First-principles data

Q: What does DFT-r2SCAN give for Al2Ti2SiO9 (C2/c)?
A: The calculated band gap is 3.3 eV.

Task: estimate the DFT-r2SCAN result for Ba12PtAu6 (R-3).
Answer: resistivity times mean free path along worst axis 56.6 ×10⁻¹⁶ Ω m²

Task: estimate the r²SCAN+rVV10 with HSE06 band edges result for CuPd(110) on a barium tungstate (101) substrate.
Answer: electron barrier 2.80 eV

Task: estimate the DFT-HSE06 result for PtTe2 (P-3m1) (-0.5% uniaxial strain along [11-20]).
Answer: lowest optical phonon at the zone centre (negative if imaginary) 116.3 cm⁻¹

Q: What does DFT-r2SCAN give for Hf5Hg (P4/mmm) (remark: without LO-TO splitting)?
A: The top optical phonon is 142 cm-1.

Task: estimate the DFT-r2SCAN result for Ba2VS4 (I4/mmm).
Answer: magnetisation 0.068 T and spin polarisation at Fermi level 97 %

Q: What does r²SCAN with HSE06 band edges give for a Ge(Ga) center in RuGa2 (Fddd) (under the most favorable growth conditions for the defect)?
A: The formation energy with Fermi level at valence band top (charge +1) is 0.19 eV and the formation energy with Fermi level at valence band top (charge 0) is 0.77 eV.

Q: What does Boltzmann equation in r²SCAN give for CrWO4 (C2/m) (temperature: 300)?
A: The mean width of the phonons, as a share of their frequency, at 300 K by the Boltzmann equation in r2SCAN is 0.79 % and the share of the lattice thermal conductivity that is tunnelling between modes at 300 K by the Boltzmann equation in r2SCAN is 1.04 %.

Q: What does r²SCAN+U give for Cu2Pd3O8 (C2/m)?
A: The mean Bader charge (Cu) is 1.27 e, the mean Bader charge (Pd) is 1.49 e and the mean Bader charge (O) is -0.88 e.

Task: estimate the DFT-r2SCAN result for Cr11FeSi24 (C222).
Answer: shear modulus 166 GPa and Young's modulus 394 GPa

Q: What does PET-OMat-S+D3(BJ) (machine-learned potential) give for Y2H2SeS3 (Pm) (under uniaxial strain of -1.5% in the [010] direction)?
A: The volume is 21 Å³/atom.

Q: What does r²SCAN+rVV10 give for a monoclinic Mg3P2O8(011)/monoclinic yttrium tantalate (001) junction?
A: The work of separation is 0.96 J/m², the shortest distance across is 1.95 Å and the interface dipole is 1.19 eV.